[r²SCAN] YZnBC in P4/nmm: mean density of states in a window of roughly ±0.2 eV centred on EF = 0.296 states/eV per atom
[r²SCAN] CuAgZnSiSTe3 in P1 (remark: doubtful): electron effective mass m* = 0.13 m_0
[r²SCAN] CsKPuF6 in P-31c: site-projected magnetic moment of Pu = 3.51 μB
[r²SCAN] (101) Ir4Ge3Si surface in Pm, outermost layer Ge, subsurface Si: work function = 5.1 eV
[r2SCAN+rVV10] Mg (0001)/1L-MoSSe (Se side down): unrelaxed work of adhesion = 0.504 J/m^2, out-of-plane spacing between the 2D layer and the electrode = 2.80 Å, WF of the contact = 3.85 eV, vacuum-level shift ΔE_vac upon sheet adsorption = 1.09 eV
[r2SCAN+rVV10] Y2CBr2 in R-3m: hull distance = 0.0 meV/atom, E_coh = 5.43 eV per atom, crystal density = 4.92 g/cm3
[PET-MAD-S 1.6 (machine-learned potential)] AgAu5Ga2 in I4/mmm (remark: doubtful: it relaxed to a cell whose proportions differ from the given one's by over 8%): E_form = 0.0 eV per atom
[r²SCAN] Cr6GaAs in R-3: magnitude of e²qQ/h at the Ga site = 20.8 MHz, frequency of the uppermost Ga NQR line = 10.4 MHz, Vzz(As) = 5.73 ×10²¹ V/m², electric field gradient asymmetry η at the arsenic nucleus = 0.00, magnitude of e²qQ/h at the As site = 43.1 MHz, frequency of the uppermost As NQR line = 21.6 MHz
[r²SCAN] TaRh4In3 in P4/mmm: 5d orbital population per Ta atom (occupied states) = 3.7, centroid of the occupied Ta 5d PDOS (EF = 0) = -3.23 eV, 4d orbital population per Rh atom (occupied states) = 8.4, centroid of the occupied Rh 4d PDOS (EF = 0) = -2.74 eV, 5s orbital population per In atom (occupied states) = 1.0, centroid of the occupied In 5s PDOS (EF = 0) = -6.95 eV
[r²SCAN] CaBi2O6 in P-31m: rms vibrational amplitude of calcium along a single axis at T = 0 K = 0.049 Å, rms vibrational amplitude of bismuth along a single axis at T = 0 K = 0.029 Å, rms vibrational amplitude of oxygen along a single axis at T = 0 K = 0.058 Å
[r²SCAN] Zr3AlN in Cmcm, (130) surface, ending in Al over 3 Zr: directionally averaged tensile surface stress = 1.9 N/m
[r²SCAN] ScGaTeO6 in P42nm: bulk modulus = 199 GPa